- CsCl-type GaCo: MACE-MPA-0 (machine-learned potential) volume of the conventional unit cell (Z = 1) 23.93 Å³
- AgScTe₂ (P4̄2₁m, #113): r²SCAN+rVV10 volume of the conventional unit cell 211.1 Å³, number of atoms in the cell 8, volume per atom 26.39 Å³
- IrGe (Pnma, #62): MACE-MPA-0 (machine-learned potential) volume of the conventional unit cell (8 atoms) 127.5 Å³
- B1 PbTe: GFN1-xTB (tight binding) volume of the conventional unit cell 241.3 Å³, number of atoms in the cell 8
- Zr₄Fe₄Si₇ (I4/mmm, #139): r²SCAN volume of the conventional unit cell 858.6 Å³, number of formula units Z 4
- Ni₃AuO (Pm3̄m, #221): r²SCAN volume of the conventional unit cell 57.70 Å³, number of atoms in the cell 5
- Zr₂VAl₃ (P4/mmm, #123): r²SCAN volume of the conventional unit cell 106.4 Å³, number of formula units Z 1
- RbICl (Cmcm, #63): r²SCAN volume of the conventional unit cell (24 atoms) 1080 Å³
- Co₃ZnH (P3m1, #156): PBEsol volume of the conventional unit cell (5 atoms) 45.75 Å³
- LuNi₆Se₈ (Fm3̄m, #225): r²SCAN volume of the conventional unit cell 1432 Å³, number of atoms in the cell 60
- BaLaTe₂F (P4/nmm, #129): PET-MAD-S 1.6+D3(BJ) (machine-learned potential) volume of the conventional unit cell (10 atoms) 326.2 Å³
- MnPtGe (P6̄m2, #187): MACE-MPA-0 (machine-learned potential) volume of the conventional unit cell (3 atoms) 46.46 Å³, volume per atom 15.49 Å³
- CuAlS2 (Pmc21): r²SCAN+rVV10 volume of the conventional unit cell 145.4 Å³, number of formula units Z 2
- MgTiTeO₆ (P312, #149): PBE0 volume of the conventional unit cell 100.5 Å³, number of atoms in the cell 9
- SbB5P6 (Amm2): PBE+D3(BJ) volume of the conventional unit cell (Z = 2) 389.6 Å³
- Na₂SO₄-V: MACE-MPA-0 (machine-learned potential) volume of the conventional unit cell (Z = 8) 745.6 Å³
- Ga₄P₂AsSb (P4̄2m, #111): r²SCAN volume of the conventional unit cell 182.8 Å³, number of atoms in the cell 8
- Sn₂GeSi (R3m, #160): r²SCAN volume of the conventional unit cell (hexagonal axes) 337.1 Å³, number of formula units Z 3
- SiC₂N₄ (Pn3̄m, #224): MACE-MPA-0 (machine-learned potential) volume of the conventional unit cell 297.4 Å³, number of formula units Z 2, volume per atom 21.24 Å³
- Hf₂Pd₃Zn (P3̄m1, #164): r²SCAN volume of the conventional unit cell (Z = 1) 101.5 Å³
- Cs₂PuO₃ (Cmc2₁, #36): r²SCAN+U volume of the conventional unit cell (24 atoms) 574.6 Å³
- DyFe₂SiC (Cmcm, #63): r²SCAN volume of the conventional unit cell 270.0 Å³, number of formula units Z 4, volume per atom 13.50 Å³
- Sr₂PN (Cm, #8): r²SCAN+SOC volume of the conventional unit cell 428.3 Å³, number of atoms in the cell 16, volume per atom 26.77 Å³
- LiLuO2 (Fd-3m): r²SCAN volume of the conventional unit cell (Z = 16) 759.7 Å³